- NiCu₄ in R3̄m, No. 166: r2SCAN magnetic moment per atom 0.07 μB per atom
- Eu2SiO4 in Pnma: r2SCAN magnetic moment per atom 2.00 μB per atom; vs expt.: saturation moment per atom 1.71 μB (orthorhombic, powder, 0 K)
- TaNi₁₅Cu₄ in P4/mmm, No. 123: r2SCAN (remark: the magnetic order is undecided) magnetic moment per atom 0.32 μB per atom
- dialuminium titanium pentaoxide (Al₂TiO₅) in Pbam, No. 55: r2SCAN magnetic moment per atom 0.00 μB per atom